1. Pt₂PdTe₃Se₃ (R3, #146): rVV10 atomic volume 23.8 Å³/atom
2. costibite CoSbS (Pmn2₁, #31): r²SCAN + SOC (remark: The undoped crystal's own electrons and holes change the coefficient by 10 μV/K or more up to 10²⁰ per cm³ at 300 K, up to 10²⁰ at 600 K and up to 10²⁰ at 900 K, and the second set's often at heavier doping and lower temperature too. Those values, of which some even have their sign reversed, hang on the overlap, and on giving electrons and holes the same relaxation time. r2SCAN can close a real gap. HSE06 gives these bands a gap of 0.58 eV) intrinsic thermopower at 300 K with a scattering rate proportional to the density of states 54 uV/K, intrinsic thermopower at 600 K with a scattering rate proportional to the density of states 51 uV/K, intrinsic thermopower at 900 K with a scattering rate proportional to the density of states 47 uV/K
3. Sn₄PdRh₃Ca₂ (P4̄m2, #115): r2SCAN L* (CIELAB colour) 79, CIE 1976 a* coordinate 1, CIE b* 12, metric chroma C*ab 12
4. HfO₂ (Pca2₁, #29), Y(Hf)-Y(Hf): HSE06 binding energy of the complex for EF = Ev + Eg/2 (positive means attraction) -0.14 eV, binding energy of the complex for n-type limit, EF = Ec (positive means attraction) -0.14 eV, binding energy of the complex for neutral pair from neutral constituents (positive means attraction) 0.30 eV
5. Ca4Au2Se (P21/m): PBEsol formation energy -0.77 eV atom⁻¹
6. LiBa2AgH6 (Fm-3m): r²SCAN + SOC valence-band spin splitting Δv 0.00 meV, valence-band linear Rashba/Dresselhaus spin-splitting coefficient 0.00 eV Å, spin splitting of the conduction band 0.00 meV, linear spin-splitting coefficient of the conduction band 0.00 eV Å
7. NiAs-type IrSn (P63/mmc), +0.5% biaxial strain in the (11-20) plane: MACE-MPA-0 (machine-learned potential) lowest zone-centre optic mode frequency (negative when imaginary) 93.68 cm⁻¹
8. In₂(C₂O₄)(SeO₃)₂·4H₂O(010) surface (P1̄, #2), H termination above O, from the bulk band edges: r²SCAN+rVV10 surface electron affinity (EA) 2.91 eV